{"compound": "InAl4P4Sb", "space_group": "Imm2", "method": "SOGGA11", "theoretical Eg [eV]": 0.00}